Simulation summary

Cr4RuC4 (space group R3m) by r2SCAN (remark: the magnetic order is undecided) → net magnetic moment 0.00 μB/formula unit
orthorhombic Ti3C2 (space group No. 71) by PBEsol → net magnetic moment 0.00 μB/formula unit